With r2SCAN with HSE06 band edges, we obtain for In at the Cd position in ordered Cd0.75Zn0.25O (Pmn2_1, orthorhombic) (4b (0.25 0.33 0.5), allowed μi giving the lowest defect E_form) (remark: further charges may be stable; Its formation energy is below zero at every Fermi level, so either the crystal takes up this defect in bulk, or a competing phase that would limit it isn't listed) an E_form (EF at midgap) of -1.43 eV.
With DFT (r2SCAN), we obtain for SrPdO(PO4) (C2/c, monoclinic) an imaginary dielectric function ε2 (interband only) at 0.5 eV of 5.9, an imaginary dielectric function ε2 (interband only) at 0.75 eV of 4.3, an imaginary dielectric function ε2 (interband only) at 1 eV of 1.8, an imaginary dielectric function ε2 (interband only) at 1.25 eV of 0.77, an imaginary dielectric function ε2 (interband only) at 1.5 eV of 1.1 and an imaginary dielectric function ε2 (interband only) at 2 eV of 0.59.
Calculations on intermetallic Mg3TiPt4 (P4/mmm, tetragonal) with DFT (r2SCAN) yield a shear elastic modulus of 66.1 GPa, a Young's modulus (Y) of 172 GPa, a Poisson's ratio (μ) of 0.30, a mass density of 12.1 g/cm³, an inverse volume compressibility of 145 GPa and a universal elastic anisotropy index of 0.73.
With DFT (r2SCAN), we obtain for barium nickel silicide (Ba2Ni5Si4) (C2/m, monoclinic) a main component Vzz of the EFG tensor at Ba of -8.56 ×10²¹ V/m², a barium electric field gradient (EFG) asymmetry parameter of 0.66, a magnitude of CQ(Ba) of 48.9 MHz and a highest pure quadrupole resonance frequency of barium of 26.1 MHz.